Calculated properties

Task: estimate the r2SCAN meta-GGA result for Ti3NbAs2 (Pmc21).
Answer: magnetic moment per atom 0.0 μB per atom